Crystal  Method  Remark  Result
orthorhombic antiperovskite Sr3SiO(100)/orthorhombic BaTiO3(010)  r²SCAN+rVV10  -  work of separation 1.06 J/m²; shortest distance across 2.46 Å
Cr(110)/V-terminated V2AlC(0001) interface  r²SCAN+rVV10  -  work of separation 5.06 J/m²; work of adhesion (at most twice the metal's surface energy) 5.06 J/m²; contact angle 52 degrees; spacing 2.25 Å
AgMg(110) on Ti-ended Ti3SiC2(0001) (312 MAX structure)  r²SCAN+rVV10  -  work of separation 3.13 J/m²; work of adhesion (at most twice the metal's surface energy) 2.18 J/m²; contact angle 0 degrees; spacing 2.48 Å
cubic FeNi3(110)/α-B6O(01-12)  r²SCAN+rVV10  this method failed a lab check: work of separation  work of separation 3.37 J/m²
Fm-3m TiC(100) on I4/mcm Pt3Ge(211)  r²SCAN+rVV10  -  work of separation 2.93 J/m²; shortest distance across 2.00 Å; contact potential -0.62 eV
tetragonal Ti2N(110)/NaTl-type LiGa(110)  r²SCAN+rVV10  -  work of separation 2.98 J/m²; shortest distance across 2.53 Å; contact potential -0.698 eV
B2 TiTc(111)/tetragonal Ba4Sb2O(001)  r²SCAN+rVV10  this method failed a lab check: work of separation  work of separation 1.54 J/m²
hexagonal Re(0001)/tetragonal Ba2OTe(001)  r²SCAN+rVV10  this method failed a lab check: work of separation  work of separation 1.10 J/m²
Imma SiB3(010) on Pbca ZnSb(010)  r²SCAN+rVV10  -  work of separation 1.39 J/m²; shortest distance across 2.23 Å; interface dipole 0.22 eV
orthorhombic YF3(010)/orthorhombic BaPbO3(100)  r²SCAN+rVV10  -  work of separation 0.88 J/m²; shortest distance across 2.23 Å; interface dipole 0.96 eV
tetragonal BaO2(001)/cubic Cs2PbCl6(100)  r²SCAN+rVV10  -  work of separation 0.21 J/m²; shortest distance across 3.10 Å; interface dipole 0.04 eV
cubic Ca3SnO(100)/tetragonal SnO2(100)  r²SCAN+rVV10  -  work of separation 1.32 J/m²; shortest distance across 2.24 Å; interface dipole -3.53 eV
Im-3m Na(100) on P63/mmc Tb(10-10), fit 2  r²SCAN+rVV10  -  work of separation 0.861 J/m²; shortest distance across 3.37 Å; contact potential -0.718 eV
rhombohedral GaBO3(10-14)/cubic SrTiO3(110)  r²SCAN+rVV10  -  work of separation 1.59 J/m²; shortest distance across 1.43 Å; interface dipole 1.25 eV
F-43m BP(111)B on P-3m1 SnS2(0001)  r²SCAN+rVV10  -  work of separation 0.62 J/m²; shortest distance across 1.92 Å; interface dipole -0.46 eV
tetragonal AgAlSe2(101)/orthorhombic Rh2S3(100)  r²SCAN+rVV10  -  work of separation 0.74 J/m²; shortest distance across 2.51 Å; interface dipole 0.07 eV
orthorhombic CaB2O4(001)/cubic BaSnO3(110)  r²SCAN+rVV10  -  work of separation 0.941 J/m²; shortest distance across 1.46 Å; interface dipole 0.0650 eV
R-3m Al4C3(0001) on P-3m1 SrMg2Bi2(0001)  r²SCAN+rVV10  -  work of separation 0.67 J/m²; shortest distance across 2.42 Å; interface dipole -0.65 eV
cubic VH2(111)/B2 YAg(111)  r²SCAN+rVV10  -  work of separation 1.82 J/m²; shortest distance across 2.33 Å; contact potential 1.15 eV
cubic NaBr(100)/TiO2(100) [P42/mnm]  r²SCAN+rVV10  -  work of separation 0.192 J/m²; shortest distance across 2.67 Å; interface dipole 0.225 eV
monoclinic CuAl(001)/antifluorite Li2O(111)  r²SCAN+rVV10  this method failed a lab check: work of separation  work of separation 0.913 J/m²
rhombohedral Bi2Te3(0001)/orthorhombic Ag5SbS4(010)  r²SCAN+rVV10  -  work of separation 0.25 J/m²; shortest distance across 3.40 Å; interface dipole -0.28 eV
cubic CdTe(110)/tetragonal Si3Ge(112) [diamond structure (110)]  r²SCAN+rVV10  -  work of separation 1.13 J/m²; shortest distance across 2.46 Å; interface dipole -0.66 eV
Fm-3m NaBr(100) on Pnma CsPbBr3(010)  r²SCAN+rVV10  -  work of separation 0.369 J/m²; shortest distance across 3.00 Å; interface dipole -0.489 eV
L12 VRh3(111)/trigonal HfS2(0001)  r²SCAN+rVV10  this method failed a lab check: work of separation  work of separation 1.62 J/m²
bilayer MnPS3  r²SCAN+rVV10  this method failed a lab check: work of separation  work of separation 0.247 J/m²
body-centered tetragonal In(001)/tetragonal Ca2ZnN2(001)  r²SCAN+rVV10  this method failed a lab check: work of separation  work of separation 0.826 J/m²
cubic NaF(100)/cubic Lu2O3(100)  r²SCAN+rVV10  -  work of separation 1.19 J/m²; shortest distance across 2.13 Å; interface dipole -0.930 eV
tetragonal Zr5Te4(110)/bcc K(100)  r²SCAN+rVV10  -  work of separation 0.510 J/m²; shortest distance across 3.28 Å; contact potential 1.32 eV
fcc Au(111)/MoSi2-type TaNi2(110)  r²SCAN+rVV10  -  work of separation 3.41 J/m²; shortest distance across 2.55 Å; contact potential 0.337 eV
cubic LaS(100)/cubic Ho2O3(110)  r²SCAN+rVV10  this method failed a lab check: work of separation  work of separation 0.977 J/m²
cubic CoGa(111)/hexagonal Zn(0001)  r²SCAN+rVV10  -  work of separation 3.19 J/m²; shortest distance across 2.38 Å; contact potential 0.260 eV